| Formula | Symmetry | Method | Result | lab value |
|---|---|---|---|---|
| cubic LaN2 | Fm-3m | PET-MAD-S 1.6 (machine-learned potential) | E_form 0.24 eV per atom | - |
| orthorhombic lead carbonate | Pmmn | r2SCAN+rVV10 | density ρ 7.34 g/cc; E_hull (compound itself excluded from the hull) 68 meV atom⁻¹; cohesion energy 5.33 eV per atom | PbCO3 (Pnma): cohesive energy = 2358.3 kJ/mol (298.15 K, atomisation enthalpy at 298 K); PbCO3 (cerussite, Pnma): density = 6.6 g/cm³ (average for mineral) |